Simulation summary

Formula; Symmetry; Theory; Remark; Result
MgCu2SnTe3Se; Cm, No. 8; vdW-DF-cx; -; formation enthalpy -0.23 eV/atom
Y4Ge2N; I4/mmm, No. 139; r2SCAN meta-GGA; -; "imaginary part of the interband dielectric function at 3 eV 9.4; imaginary part of the interband dielectric function at 5 eV 9.6"
C14 HfAl2; -; r2SCAN+SOC; The undoped crystal's own electrons and holes change the coefficient by 10 μV/K or more up to 10²¹ per cm³ at 300 K, up to 10²¹ at 600 K and up to 10²¹ at 900 K, and the second set's often at heavier doping and lower temperature too. Those values, of which some even have their sign reversed, hang on the overlap, and on giving electrons and holes the same relaxation time. HSE06 gives these bands no gap; "σa/τ (undoped, 300 K) 67 ×10¹⁸ per Ω m s; σa/τ (undoped, 600 K) 87 ×10¹⁸ per Ω m s; σa/τ (undoped, 900 K) 100 ×10¹⁸ per Ω m s; intrinsic σ/τ along c at 300 K 87 ×10¹⁸ per Ω m s; intrinsic σ/τ along c at 600 K 100 ×10¹⁸ per Ω m s; intrinsic σ/τ along c at 900 K 120 ×10¹⁸ per Ω m s"
CaAl2SnO6; R3, No. 146; WC; doubtful: it includes the strain energy of another functional's geometry; formation enthalpy -2.65 eV/atom